A tantalum vacancy in Ta2Pt3Se8 [Pbam, no. 55] (at the defect's most favorable μ limit) was studied in r2SCAN with HSE06 band edges, where its formation energy (charge +1, Fermi level at VBM) equals 2.93 eV, its formation energy (charge 0, Fermi level at VBM) equals 3.28 eV, its formation energy (charge -1, Fermi level at VBM) equals 3.97 eV, its formation energy (charge -2, Fermi level at VBM) equals 5.17 eV, its formation energy (charge -3, Fermi level at VBM) equals 6.59 eV and its formation energy (charge -4, Fermi level at VBM) equals 8.12 eV.